RPA@r2SCAN run on NbV3B4 (Cm) finished: E_mix (ref. NbB and VB, both Cmcm) = 40.99 meV/atom